DFT results

Q: What does r2SCAN give for Ta3W2Ru in #156?
A: The basal-plane resistivity due to electron-phonon scattering at 300 K is 9.018 μΩ-cm, the phonon contribution to the c-axis resistivity at 300 K is 9.960 μΩ-cm, the EPC constant λ is 0.239 and the mean free path le of conduction electrons at 300 K is 14.34 nm.

Task: estimate the r2SCAN result for K in Im-3m (+2% biaxial strain in the (001) plane).
Answer: basal-plane resistivity due to electron-phonon scattering at 300 K 3.916 μΩ-cm, phonon contribution to the c-axis resistivity at 300 K 3.811 μΩ-cm, EPC constant λ 0.115 and mean free path le of conduction electrons at 300 K 59.74 nm
When unstrained K (Im-3m) is measured, the electron–phonon coupling constant is 0.13 (empirical, from tunnelling, Tc and specific heat). When unstrained K (bcc, Im-3m) is measured, the resistivity is 6.3 μΩ cm (273 K, limit for highest purity, annealed) and the resistivity is 7.19 μΩ cm (295 K).

Q: What does PBEsol give for NbAu2 in #191 (remark: doubtful)?
A: The basal-plane resistivity due to electron-phonon scattering at 300 K is 24.34 μΩ-cm.

Task: estimate the r2SCAN result for ZrCu2Ge in #194.
Answer: basal-plane resistivity due to electron-phonon scattering at 300 K 26.29 μΩ-cm, phonon contribution to the c-axis resistivity at 300 K 36.51 μΩ-cm, EPC constant λ 0.125 and mean free path le of conduction electrons at 300 K 19.17 nm

Q: What does r2SCAN give for Hf4C2SiSn in P-6m2?
A: The basal-plane resistivity due to electron-phonon scattering at 300 K is 20.36 μΩ-cm, the phonon contribution to the c-axis resistivity at 300 K is 53.56 μΩ-cm, the EPC constant λ is 0.421 and the mean free path le of conduction electrons at 300 K is 8.410 nm.

Q: What does PBEsol give for Hf2Nb2Cu in #139?
A: The basal-plane resistivity due to electron-phonon scattering at 300 K is 23.94 μΩ-cm, the phonon contribution to the c-axis resistivity at 300 K is 62.21 μΩ-cm, the EPC constant λ is 0.625 and the mean free path le of conduction electrons at 300 K is 3.292 nm.

Q: What does PBEsol give for BaScSi in #129?
A: The basal-plane resistivity due to electron-phonon scattering at 300 K is 80.63 μΩ-cm, the phonon contribution to the c-axis resistivity at 300 K is 65.36 μΩ-cm, the EPC constant λ is 0.575 and the mean free path le of conduction electrons at 300 K is 2.973 nm.

Task: estimate the PBEsol result for Os2B3 in P63/mmc.
Answer: basal-plane resistivity due to electron-phonon scattering at 300 K 9.983 μΩ-cm, phonon contribution to the c-axis resistivity at 300 K 26.46 μΩ-cm, EPC constant λ 0.337 and mean free path le of conduction electrons at 300 K 13.54 nm

Task: estimate the r2SCAN result for RuCoNi2Si8 in #123.
Answer: basal-plane resistivity due to electron-phonon scattering at 300 K 18.39 μΩ-cm, phonon contribution to the c-axis resistivity at 300 K 21.09 μΩ-cm, EPC constant λ 0.423 and mean free path le of conduction electrons at 300 K 9.565 nm

Q: What does PBEsol give for Ag3CuAl2 in #156?
A: The basal-plane resistivity due to electron-phonon scattering at 300 K is 8.790 μΩ-cm, the EPC constant λ is 0.287 and the mean free path le of conduction electrons at 300 K is 15.89 nm.